DFT results

monoclinic Bi4IrPt in #10 / r²SCAN+rVV10 / Re(ε) at 633 nm -6.1 / optical dielectric constant (imaginary part, 633 nm) 21
orthorhombic Au2Sr in #74 / DFT (r2SCAN) / percent a-axis strain at 1% volumetric strain 0.15 / per cent change in b-axis length for a unit-cell volume change of 1 per cent 0.66 / linear strain along c (%) per 1% increase in volume 0.19
orthorhombic W2C (tungsten semicarbide) in #60 / PBEsol+SOC / superconducting pairing gap 0.87 meV / spread in the pairing gap Δ 24 % / London magnetic penetration depth 60 nm / coherence length 57 nm / γ (with electron-phonon mass enhancement) 6.4 mJ/(K² mol of formula units) / N(EF) for both spins 0.53 per eV per atom
tetragonal TaTe4 (tantalum tetratelluride) in #124 / HSE06+SOC / intrinsic a-axis thermopower at 300 K -14 μV/K / intrinsic a-axis thermopower at 600 K -28 μV/K / intrinsic a-axis thermopower at 900 K -37 μV/K / c-axis Seebeck coefficient αc (undoped, T = 300 K) 3 μV/K / c-axis Seebeck coefficient αc (undoped, T = 600 K) 6 μV/K / c-axis Seebeck coefficient αc (undoped, T = 900 K) 10 μV/K
tetragonal OPSbSr4 in #107, holes / HSE06+SOC / thermopower at 300 K for a doping level of 1e+18 cm⁻³ 475 μV/K / thermopower at 300 K for a doping level of 1e+19 cm⁻³ 279 μV/K / thermopower at 300 K for a doping level of 1e+20 cm⁻³ 102 μV/K / thermopower at 300 K for a doping level of 1e+21 cm⁻³ 35 μV/K
Ba3Al2Ge2 in Immm / DFT (r2SCAN) / maximum phonon energy 45 meV
trigonal Br6SnTlY in #163 / r²SCAN+rVV10 / main component Vzz of the EFG tensor at Br -12.2 ×10²¹ V/m² / bromine electric field gradient (EFG) asymmetry parameter 0.42 / Br quadrupolar coupling magnitude 90.8 MHz / highest zero-field quadrupole resonance frequency of the Br nuclei 46.7 MHz
Ge in place of Si at the interface of C49-TiSi2(010) on Si(001), 1.69×10¹⁴ per cm² / hybrid DFT (HSE06) (remark: the contact is strongly strained; an idealized interface; the same calculation in r2SCAN failed its lab check) / substitutional impurity energy in the bulk of the silicon, referenced to the principal interfacial site 0.13 eV / E_rel (substitutional, Si atomic layer 3, main interface site = 0) 0.09 eV / relative energy of the impurity substituting for Si in the first C49-TiSi2 atomic layer, referenced to the main interface site 0.00 eV / ΔE(X_Si, bulk C49-TiSi2), referenced to the main interface site 0.48 eV
trigonal CaSn2Te3 in #164 / r²SCAN+rVV10 / valence-band hole effective mass within the ab plane 0.11 mₑ / hole eff. mass (c direction) 0.39 mₑ
monoclinic Cl5GaInLi in #15 / r²SCAN+rVV10 / convex hull distance ΔE_hull 34 meV per atom / cohesive energy 3.21 eV per atom / crystallographic density Dx 2.93 g/cm^3
rhombohedral Cs4Se9Sn3Sr in #146 / r²SCAN+rVV10 / Pugh's ratio B/G 1.85 / longitudinal speed of sound 2.72 km s⁻¹ / transverse elastic wave velocity vt 1.52 km s⁻¹ / mean sound speed 1.70 km s⁻¹ / Debye temperature θD 155 K / minimum lattice thermal conductivity κ_min 0.30 W m⁻¹ K⁻¹
CaLa3Pd12 in P4/mmm / DFT (r2SCAN) / hyperbolic window width 0.00 eV / mean imaginary part of the interband dielectric function from 800 to 2500 nm 4.0
BiSnSbO6 in P-31c / DFT (r2SCAN) / root-mean-square displacement of Bi along one axis at 0 K 0.032 Å / root-mean-square displacement of Sn along one axis at 0 K 0.031 Å / root-mean-square displacement of Sb along one axis at 0 K 0.030 Å / root-mean-square displacement of O along one axis at 0 K 0.056 Å
rhombohedral CNZr2 in #166, (10-14) facet / RPBE / ΔE_O (RPBE) 0.029 eV
tetragonal CuInO3SeSr2 in #129 / hybrid DFT (HSE06) / min. optical phonon freq. at Γ (imag. as negative) -62.46 1/cm
hexagonal YCuO2(10-10) grown on monoclinic strontium metasilicate (100), coincidence cell 2 / r²SCAN+rVV10 with HSE06 band edges / valence band offset (YCuO2 relative to SrSiO3) 2.47 eV / conduction band offset (YCuO2 relative to SrSiO3) -0.0577 eV
monoclinic CrNiSi2 in #4 / DFT (r2SCAN) / total magnetic moment per atom 0.0 Bohr magnetons per atom
orthorhombic Li2O6PV in #33, holes / r²SCAN+SOC (remark: The holes are so heavy that they may hop rather than move in bands, which the calculation assumes) / thermopower at 300 K for a doping level of 1e+18 cm⁻³ 768 μV/K / thermopower at 300 K for a doping level of 1e+19 cm⁻³ 570 μV/K / thermopower at 300 K for a doping level of 1e+20 cm⁻³ 372 μV/K / thermopower at 300 K for a doping level of 1e+21 cm⁻³ 176 μV/K
C8H4KNO2 in P21/c / r²SCAN+rVV10 / conduction-band mass along the layers 5.1 mₑ / DOS effective mass md* of the conduction band 6.6 mₑ / conduction-band effective DOS at 300 K 4.2e+20 cm⁻³ / energy separation between the two lowest conduction bands 0.00 eV / hole effective mass mp* 7.1 mₑ / intralayer hole effective mass 5.9 mₑ
GeTe2 in I-42d / HSE06+SOC / undoped electrical conductivity over relaxation time along the a axis at 300 K 8.5e-06 ×10¹⁸ per Ω m s / undoped electrical conductivity over relaxation time along the a axis at 600 K 0.0094 ×10¹⁸ per Ω m s / undoped electrical conductivity over relaxation time along the a axis at 900 K 0.13 ×10¹⁸ per Ω m s / intrinsic c-axis conductivity normalised by the relaxation time τ at 300 K 1.2e-05 ×10¹⁸ per Ω m s / intrinsic c-axis conductivity normalised by the relaxation time τ at 600 K 0.011 ×10¹⁸ per Ω m s / intrinsic c-axis conductivity normalised by the relaxation time τ at 900 K 0.14 ×10¹⁸ per Ω m s
BiGaRh2S6 in P21/m / DFT (r2SCAN) / pressure derivative of the band gap 0.6 meV/GPa / calculated volumetric deformation potential of the energy gap -0.03 eV / calculated volume deformation potential of the minimum direct band gap -1.95 eV / inverse volume compressibility 56.1 GPa
monoclinic HfMn2Se6Tl3 in #12 / r²SCAN+rVV10 / total magnetic moment per atom 0.8 Bohr magnetons per atom
tetragonal Ag2BeS4Sn in #82, point defect H_i, in the growth environment that most promotes this defect / r²SCAN with HSE06 band edges / defect formation energy at the valence band maximum (q = +1) 0.26 eV / defect formation energy at the valence band maximum (q = -1) 3.57 eV
CoSi2(111)/Si(111) interface (type B) with Zr substituted for Co, 1.95×10¹⁴ atoms/cm² / DFT (r2SCAN) (remark: another sort of site lies lower; a lone dopant may differ; an idealized interface; this method failed its lab check) / Schottky barrier height change for electrons relative to the clean interface 0.02 eV
triclinic MgO10V5 in #1 / r²SCAN+U / elastic shear modulus 75.9 GPa / elastic modulus 195 GPa / Poisson's ratio 0.28 / crystallographic density Dx 4.17 g/cm^3 / inverse volume compressibility 140 GPa / universal anisotropy 0.48
NaCl-type hafnium monocarbide / vdW-DF-cx / ΔEf -1.1 eV per atom [lab value: formation enthalpy -209.6 kJ/mol]
beta-Ga2O3 in C2/m, N on O's site next to a vacancy of O / DFT (r2SCAN) / (+3/+2) charge transition level above the VBM -0.02 eV / (+2/+1) charge transition level above the VBM 0.67 eV / (+1/−1) charge transition level above the VBM 2.25 eV
tetragonal ordered ZrSiTe0.5Se0.5 in #99, +2% (110) biaxial strain, out-of-plane dimension fixed / PET-OMAD-S (machine-learned potential) / min. optical phonon freq. at Γ (imag. as negative) 84.80 1/cm
Ta4FeAl in P4/mcc / DFT (r2SCAN) / total DOS at the Fermi energy calculated with SOC 0.67 per eV per atom / cohesive energy including spin-orbit coupling 6.49 eV per atom
tetragonal YbCl3 (ytterbium(III) chloride) in #136 / r²SCAN+rVV10 / total magnetic moment per atom 0.0 Bohr magnetons per atom
C7H7BBr2O4 in P-1 / r²SCAN+SOC / SOC-induced valence-band spin splitting 0.00 meV / spin-splitting parameter α of the valence band 0.00 eV Å / CB spin splitting 0.00 meV / spin-splitting coefficient αCB 0.00 eV Å
tetragonal FeHf4Ni in #97 / r²SCAN+SOC / Fe orbital moment for magnetization along the c axis 0.028 Bohr magnetons / Ni orbital moment for magnetization along the c axis 0.025 Bohr magnetons